We ran r²SCAN with spin–orbit coupling on Ag₂N₁₁H₃ (P2₁/c) and found that its valence-band spin-splitting energy is 0.00 meV, its coefficient α of the SOC-induced valence-band spin splitting is 0.00 eV Å, its magnitude of the conduction-band spin splitting is 0.00 meV and its CB spin-splitting coefficient α is 0.00 eV Å.
We ran r2SCAN on intermetallic Ag₄InGa (Cmcm) and found that its plasma frequency is 6.00 eV, its v_F,rms is 10.8 ×10⁵ m/s, its ρ·λ is 15.4 ×10⁻¹⁶ Ω m², its plasma frequency along the direction where it is lowest is 5.33 eV, its largest principal value of ω_p is 6.66 eV and its product of resistivity and electron mean free path along the most favourable axis is 12.5 ×10⁻¹⁶ Ω m².
We ran r2SCAN on Rh₂ZnB (rhodium zinc boride) (R3m) and found that its volume per atom is 12.3 A^3/atom.
When the (211) facet of ErNiB₄ (erbium nickel boride) (Pbam) (ErNiB₄-terminated, with ErNiB₄ beneath) is calculated with r2SCAN, the E_surf is 1.98 J/m^2.
When TiSi₂(021) [Cmcm] grown on cubic Dy₂O₃(110) is calculated with r²SCAN+rVV10 (remark: this method failed a lab check: work of separation), the work of separation W_sep is 1.46 J/m^2.
We ran r2SCAN on HfTi₂N₂ (hafnium titanium nitride) (Immm) and found that its incompressibility is 213 GPa.
We ran LC-ωPBE on rocksalt FeO (after r2SCAN+U structural relaxation) and found that its calculated band gap E_g is 8.13 eV.
We ran r2SCAN on intermetallic Mg₄ZrAg₅ (P4/mmm) and found that its lattice parameter a is 3.173 Å, its lattice parameter c is 18.17 Å, its crystallographic density D_x is 6.605 g/cm³, its average nearest-neighbor distance is 2.869 Å, its shortest Ag–neighbor distance in the first coordination shell is 2.851 Å and its maximum first-shell bond length around silver is 3.541 Å.